At the r2SCAN+rVV10 level, ordered Hf0.5Ti0.5S2 (space group P2/m) shows an average Hf Bader charge of 2.21 e, an average Ti Bader charge of 1.88 e and an average S Bader charge of -1.02 e.

At the r2SCAN+rVV10 level, MoTe4Br (space group P-1) shows an average Mo Bader charge of 0.76 e, an average Te Bader charge of -0.05 e and an average Br Bader charge of -0.57 e.

At the DFT-r2SCAN level, GaTi2V2S8 (space group Imm2) shows a theoretical E_g of 0.00 eV.

According to DFT-r2SCAN, SmHP4O12 (space group P-1) has a G of 31.9 GPa, an elastic modulus (E) of 72.4 GPa, a Poisson's ratio of 0.14, a density of 3.35 g/cm^3, a bulk modulus of 27.3 GPa and an elastic anisotropy index Aᵁ of 1.7.

According to DFT-r2SCAN, La6Ir4Pd (space group I-42m) has an average La Bader charge of 1.31 e, an average Ir Bader charge of -1.75 e and an average Pd Bader charge of -0.88 e.

At the strained cells' levels (r2SCAN, without spin-orbit coupling) level, cesium hexabromostannate(IV) (space group Fm-3m) shows a DP constant for holes of 1.1 eV.

At the DFT-r2SCAN level, silver aluminum disulfide (space group P3m1) shows a highest longitudinal piezoelectric constant e of 1.50 C/m2, a magnitude of d_h of 0.9 pC/N, a maximum g_33 over all directions of 68.6 mV m/N, a highest electromechanical coupling constant K² (thickness mode) of 5.7 %, a maximum thickness-shear-mode (TSM) coupling coefficient k² of 14.6 % and a maximum effective transverse piezoelectric coefficient e_31,f of 2.06 C/m2.

According to DFT-HSE06, vanadium at the Zr position in Sr6ZrO8 (space group Fm-3m) has a (+/0) donor level above the valence band of 2.30 eV, a (+/0) donor level below the conduction band of 3.00 eV, a (0/−) acceptor level above the valence band of 3.38 eV, a (0/−) acceptor level below the conduction band of 1.92 eV, a (−/2−) double acceptor level above the valence band of 4.74 eV and a (−/2−) double acceptor level below the conduction band of 0.56 eV.